Simulation summary

[r²SCAN shifted to the HSE06 gap] CsWF7 [Pa-3]: absorption threshold for vertical transitions at α = 10 μm⁻¹ = 7.10 eV, direct contribution to the absorption coefficient at 589 nm = 0.00 per μm, ideal PCE at 0.5 μm absorber thickness (direct transitions only) = 0.0 %
[r²SCAN+rVV10 shifted to the HSE06 gap] ordered Rb0.75K0.25Cl [Pm-3m]: absorption threshold for vertical transitions at α = 10 μm⁻¹ = 7.15 eV, direct contribution to the absorption coefficient at 589 nm = 0.00 per μm, ideal PCE at 0.5 μm absorber thickness (direct transitions only) = 0.0 %
[r²SCAN shifted to the HSE06 gap] SbP2O7 [P21]: absorption threshold for vertical transitions at α = 10 μm⁻¹ = 1.33 eV, ideal PCE at 0.5 μm absorber thickness (direct transitions only) = 21.3 %
[r²SCAN shifted to the HSE06 gap] RaPa2N4 [Fd-3m]: absorption threshold for vertical transitions at α = 10 μm⁻¹ = 3.71 eV, direct contribution to the absorption coefficient at 589 nm = 0.00 per μm, ideal PCE at 0.5 μm absorber thickness (direct transitions only) = 0.7 %